Simulation summary

Ge2Sb2Se5 (space group P-3m1, no. 164) by LDA => unit cell volume 212.3 Å³, number of formula units Z 1
Sr2GaSbO6 (space group I4/m, no. 87) by PBEsol => conventional cell volume (20 atoms) 243.6 Å³
Sn2STe (space group P4/mmm, no. 123) by r2SCAN => unit cell volume 114.9 Å³, number of atoms in the cell 4, volume per atom 28.72 Å³
CuGePS (space group R3m, no. 160) by HISS => volume of the conventional unit cell (hexagonal axes) 223.7 Å³, number of atoms in the cell 12